Computed values

* SrFeGa4 [Pmma]: DFT (r2SCAN) maximum spin moment within an atomic sphere 2.15 μ_B
* Ni₂VMg [No. 123]: DFT (r2SCAN) maximum spin moment within an atomic sphere 0.61 μ_B
* Mn₃VTa₂ [No. 194]: DFT (r2SCAN) maximum spin moment within an atomic sphere 2.42 μ_B, energy change from the most favourable altermagnetic order to the most favourable competing order -95 meV per magnetic atom
* Be₁₃Pu [No. 226]: DFT (r2SCAN) maximum spin moment within an atomic sphere 4.76 μ_B
* AlGa₃V₁₂ [No. 47]: DFT (r2SCAN) maximum spin moment within an atomic sphere 1.25 μ_B
* beta-Co₂As₂O₇ [No. 12]: r²SCAN+U maximum spin moment within an atomic sphere 2.63 μ_B
* Pu₂NpTl₃Te₆ [No. 12]: r²SCAN+rVV10 maximum spin moment within an atomic sphere 4.99 μ_B
* PdNiLa₂O₆ [No. 148]: r²SCAN+U maximum spin moment within an atomic sphere 1.61 μ_B
* Ni₃Li₂TeO₈ [No. 12]: r²SCAN+U maximum spin moment within an atomic sphere 1.65 μ_B
* V5Rh4Pd [P4/mmm]: DFT (r2SCAN) maximum spin moment within an atomic sphere 0.93 μ_B
* Pb₂K₃Cl₈ [No. 2]: r²SCAN+rVV10 maximum spin moment within an atomic sphere 0.18 μ_B
* CoRuRh2Ir4 [P2/m]: DFT (r2SCAN) maximum spin moment within an atomic sphere 1.96 μ_B
* CrLiK₂Cl₆ [No. 164]: r²SCAN+U+rVV10 maximum spin moment within an atomic sphere 2.73 μ_B
* CuCaRbF₆ [No. 74]: DFT (r2SCAN) maximum spin moment within an atomic sphere 1.17 μ_B, splitting between spin-up and spin-down bands averaged over the top 1 eV of filled states 0.017 eV, avg. spin splitting (CBM to CBM + 1 eV) 0.009 eV, energy change from the most favourable altermagnetic order to the most favourable competing order 4.9 meV per magnetic atom
* CoV₂ [No. 136]: DFT (r2SCAN) maximum spin moment within an atomic sphere 0.88 μ_B, splitting between spin-up and spin-down bands averaged over the top 1 eV of filled states 0.021 eV, avg. spin splitting (CBM to CBM + 1 eV) 0.019 eV, energy change from the most favourable altermagnetic order to the most favourable competing order 1.9 meV per magnetic atom
* Tl4CeBi3Se8 [R-3m]: r²SCAN+rVV10 maximum spin moment within an atomic sphere 1.01 μ_B